ScMn4Si2 in P42/mnm, tetragonal was studied in r²SCAN, where its Drude plasma energy ħΩ_p equals 2.06 eV, its root-mean-square Fermi velocity equals 2.00 ×10⁵ m/s, its interconnect figure of merit ρλ equals 25.4 ×10⁻¹⁶ Ω m², its minimum unscreened plasma frequency equals 1.55 eV, its maximum plasma frequency equals 2.83 eV and its ρ × λ (best axis) equals 14.4 ×10⁻¹⁶ Ω m².
Within HSE, Ga2Te5 in C2/m, monoclinic is found to have a computed electronic band gap of a single layer of 1.53 eV.
A (310) slab of K3TaTe4 in I-43m, cubic was studied in r²SCAN+rVV10, where its surface energy γ equals 0.36 J/m².
C6H6N2O in P21/c, monoclinic was studied in r²SCAN, where its r2SCAN-calculated gap in the absence of spin-orbit effects equals 3.73 eV.
Within r²SCAN + SOC, Sr4AsNTe in Cmcm (remark: The undoped crystal's own electrons and holes change the coefficient by 10 μV/K or more up to 10¹⁹ per cm³ at 900 K, and the second set's often at heavier doping and lower temperature too. Those values hang on the gap, and on giving electrons and holes the same relaxation time. r2SCAN usually makes a gap too narrow. HSE06 gives these bands a gap of 1.13 eV) is found to have an intrinsic a-axis conductivity per unit relaxation time (σ_a/τ) at T = 600 K of 0.0088 ×10¹⁸ per Ω m s, an intrinsic a-axis conductivity per unit relaxation time (σ_a/τ) at T = 900 K of 0.14 ×10¹⁸ per Ω m s, an intrinsic b-axis conductivity normalised by the relaxation time τ at 600 K of 0.0024 ×10¹⁸ per Ω m s, an intrinsic b-axis conductivity normalised by the relaxation time τ at 900 K of 0.037 ×10¹⁸ per Ω m s, a c-axis electrical conductivity per relaxation time σ/τ of the undoped material at 600 K of 0.0089 ×10¹⁸ per Ω m s and a c-axis electrical conductivity per relaxation time σ/τ of the undoped material at 900 K of 0.15 ×10¹⁸ per Ω m s.
C10H8N2S in P-1, triclinic (at 4.5 GPa) was studied in TM, where its electron effective mass equals 2.41 m0.
C3H3LiMnO6 in P213, cubic was studied in HSE, where its magnitude of the largest Mn magnetic moment within atomic spheres equals 4.29 μ_B.
Within r²SCAN+rVV10, a TiO2(101) [P42/mnm]/Pd(111) junction (remark: carriers leaked into the film; an idealized interface; this method failed its lab check) is found to have a high-frequency (clamped-ion) inverse interface capacitance of -1.4 m²/F and an EOT increase with ions held fixed of -0.5 angstrom.
Al_Si in Ba2Si5N8 in Pmn21, orthorhombic (site 4b at 0.25 0.66 0.19) was studied in r²SCAN with HSE06 band edges, where its full width at half maximum of the emission band at 300 K for electron capture at charge 0 equals 0.58 eV.
Within DFT-LDA, Pt2Si2S5O in Cm is found to have a computed band gap of 1.21 eV.
An atomically thin sheet of Mo3Re2S10 in Cm, monoclinic (2 layers) was studied in r²SCAN+D3(BJ), where its cleavage energy E_cl equals 0.48 J/m².
The C_Si-O_C associate in 4H-SiC was studied in HSE, where its binding energy for (C_Si-O_C)^{2+} from C_Si^{0} + O_C^{2+} (isolated defects minus complex) equals 1.47 eV, its binding energy for (C_Si-O_C)^{+} from C_Si^{0} + O_C^{+} (isolated defects minus complex) equals 2.29 eV and its binding energy for (C_Si-O_C)^{0} from C_Si^{0} + O_C^{0} (isolated defects minus complex) equals 2.10 eV.
Conduction electrons in KMgBi in P4/nmm, tetragonal was studied in r²SCAN + SOC (remark: The undoped crystal's own electrons and holes change the coefficient by 10 μV/K or more up to 10¹⁸ per cm³ at 900 K, and the second set's often at heavier doping and lower temperature too. Those values hang on the gap, and on giving electrons and holes the same relaxation time. r2SCAN usually makes a gap too narrow. HSE06 gives these bands a gap of 0.46 eV), where its thermopower at 300 K for a doping level of 1e+18 cm⁻³ equals -182 μV K⁻¹ and its thermopower at 300 K for a doping level of 1e+19 cm⁻³ equals -59 μV K⁻¹.
Within r²SCAN+rVV10, BiAlSe in P21/m, monoclinic is found to have a m_dh* of 0.88 m0, an effective density of states for holes at T = 300 K of 2.1e+19 cm^-3 and an energy separation between the two highest valence bands of 0.33 eV.
Holes in Ca6HfS8 in Fm-3m, cubic was studied in r²SCAN + SOC, where its thermopower at 600 K for a doping level of 1e+18 cm⁻³ equals 681 μV K⁻¹, its thermopower at 600 K for a doping level of 1e+19 cm⁻³ equals 484 μV K⁻¹, its thermopower at 600 K for a doping level of 1e+20 cm⁻³ equals 291 μV K⁻¹ and its thermopower at 600 K for a doping level of 1e+21 cm⁻³ equals 130 μV K⁻¹.
LaNi2Au3 in P6/mmm, hexagonal was studied in r²SCAN, where its magnitude of the Ni quadrupole coupling constant equals 3.51 MHz and its highest-frequency Ni NQR line equals 1.76 MHz.